Calculated properties

We ran r²SCAN on Ni2RhSi6 [Immm] and found that its conventional cell volume (18 atoms) is 244.4 Å³. We ran r2SCAN+U on SrNpP₂O₈ [#64] and found that its conventional cell volume (Z = 8) is 1257 Å³ and its volume per atom is 13.09 Å³. We ran r²SCAN on SrCaTi2F12 [R-3m] and found that its conventional cell volume (hexagonal axes) is 597.3 Å³ and its number of atoms in the cell is 48. When NbTaN [#129] is calculated with PBEsol, the conventional cell volume is 76.98 Å³ and the number of atoms in the cell is 6. When MnAuS₂ [#166] is calculated with PET-OMat-S (machine-learned potential), the conventional cell volume (hexagonal axes, 12 atoms) is 213.6 Å³. We ran r²SCAN on Nb₂Ta₇Te [#14] and found that its conventional cell volume is 814.4 Å³ and its number of atoms in the cell is 40. When Y2Sc2InN5 [R3m] is calculated with PBEsol, the conventional cell volume (hexagonal axes, Z = 3) is 380.8 Å³. When SnV₂O₆ [#8] is calculated with HSE06, the conventional cell volume (18 atoms) is 199.6 Å³ and the volume per atom is 11.09 Å³.